Simulation summary

Ga$_2$ZnSe$_4$ (space group P$\bar{4}$2m), substitutional Co impurity at the Zn site
functional: r²SCAN with HSE06 band edges
remark: further charges may be stable
trap level E$_t$ − E$_v$ (0/+): 0.28 eV
trap depth E$_c$ − E$_t$ (0/+): 1.89 eV
trap level E$_t$ − E$_v$ (-/0): 2.01 eV
trap depth E$_c$ − E$_t$ (-/0): 0.16 eV

delafossite AgScO2 (space group R-3m), O vacancy
functional: HSE06
remark: further charges may be stable
trap level E$_t$ − E$_v$ (+/2+): 1.02 eV
trap depth E$_c$ − E$_t$ (+/2+): 2.49 eV
trap level E$_t$ − E$_v$ (0/+): 1.70 eV
trap depth E$_c$ − E$_t$ (0/+): 1.81 eV